GaHSe in Cm by DFT-HSE06 → calculated least direct gap 2.90 eV, calculated band gap with spin-orbit coupling 2.80 eV
Ti5NbC6 in C2/m by isotropic Eliashberg theory in r2SCAN → superconducting temperature by isotropic Eliashberg theory in r2SCAN 0.1 K
Ga$_6$P$_4$AsSb in P3m1 by HISS → calculated band gap 0.61 eV
Pd$_2$AuO$_4$ in I4$_1$/a by DFT-r2SCAN → elastic constant (C11) 249 GPa, elastic constant (C12) 107 GPa, elastic constant (C13) 103 GPa, elastic constant (C33) 229 GPa, elastic constant (C44) 43.7 GPa, elastic constant (C66) 71.1 GPa
BaEu4La in P4/mmm by DFT-HSE06 → lowest optical phonon at the zone centre (negative if imaginary) 25.17 cm⁻¹
Ga$_2$Se$_3$ in I4$_1$md, free carriers (electrons) by r2SCAN with spin–orbit coupling → Seebeck coefficient at 300 K (doping 1e+18 per cm³) -522 μV/K, Seebeck coefficient at 300 K (doping 1e+19 per cm³) -326 μV/K, Seebeck coefficient at 300 K (doping 1e+20 per cm³) -147 μV/K, Seebeck coefficient at 300 K (doping 1e+21 per cm³) -48 μV/K
Sr$_5$Cr$_2$N$_6$ in C2/c by DFT-r2SCAN → energy above hull 67 meV/atom, cohesive energy 4.40 eV/atom, density 4.70 g/cm³
rhombohedral CrBr$_3$, temperature: 300 K by r2SCAN+U+rVV10 → frequency below which heat is carried (50%) 44 cm-1, frequency below which heat is carried (90%) 114 cm-1
Ta$_3$MoN$_2$ in P3m1 by DFT-HSE06 → volume 13.0 Å³/atom
KAlSe$_2$ in R$\bar{3}$m by DFT-HSE06 → calculated smallest direct gap 3.054 eV
KCaCo$_2$Cl$_8$ in P$\bar{1}$ by r2SCAN+U+rVV10 → distance to the next valence band of its spin 0.10 eV, distance to the valence top of the other spin 0.25 eV
zircon-type CaCrO$_4$, lithium-for-calcium substitution, under the most favorable growth conditions for the defect by r2SCAN with HSE06 band edges (remark: further charges may be stable) → formation energy with Fermi level in mid gap 2.06 eV